Re2SSe2Te (space group P3m1) was studied in rev-vdW-DF2, where its unit cell volume equals 123.8 Å³ and its number of atoms in the cell equals 6.
Mn2Ti3GeO12 (space group C2/m) was studied in r2SCAN+U, where its unit cell volume (36 atoms) equals 356.0 Å³.
Within r2SCAN-L, NScSnTi (space group P-3m1) is found to have a unit cell volume of 125.6 Å³, a number of formula units Z of 2 and a volume per atom of 15.70 Å³.
CaN2 (calcium pernitride) (space group I4/mmm) was studied in r2SCAN+rVV10, where its unit cell volume equals 74.88 Å³ and its number of atoms in the cell equals 6.
Within r²SCAN, NaRuO3 (space group R-3c) is found to have a unit cell volume (hexagonal axes, 30 atoms) of 322.8 Å³.
N2O7V (space group C2/m) was studied in r2SCAN+U+rVV10, where its unit cell volume equals 500.8 Å³ and its number of atoms in the cell equals 40.
Ga3In3P4Sb2 (space group P3m1) was studied in PET-MAD-S 1.6 (machine-learned potential), where its unit cell volume (12 atoms) equals 308.8 Å³.
Within r²SCAN, AuIn3Pd2 (space group P-3m1) is found to have a unit cell volume of 110.0 Å³, a number of atoms in the cell of 6 and a volume per atom of 18.34 Å³.
Within r²SCAN, FeHf4Ni (space group I422) is found to have a unit cell volume of 216.5 Å³ and a number of formula units Z of 2.
As2TaW (space group Pmm2) was studied in optB88-vdW, where its unit cell volume (4 atoms) equals 68.87 Å³.
La2GaSn (space group P21/m) was studied in r²SCAN, where its unit cell volume equals 242.5 Å³ and its number of formula units Z equals 2.
Y4Ni2Ga5 (space group P2/m) was studied in r²SCAN, where its unit cell volume equals 222.2 Å³, its number of atoms in the cell equals 11 and its volume per atom equals 20.20 Å³.
MgS7SeZn7 (space group P3m1) was studied in Hartree-Fock, where its unit cell volume equals 359.2 Å³ and its number of formula units Z equals 1.
Within rVV10, NbTe2 (niobium(IV) telluride) (space group R3m) is found to have a unit cell volume (hexagonal axes) of 251.8 Å³, a number of formula units Z of 3 and a volume per atom of 27.98 Å³.
H2O2SZr (space group P4mm) was studied in r2SCAN+rVV10, where its unit cell volume (Z = 1) equals 69.42 Å³.
Within LDA, CrRu2Sn (space group Fm-3m) (remark: not the ground state) is found to have a unit cell volume (Z = 4) of 227.5 Å³.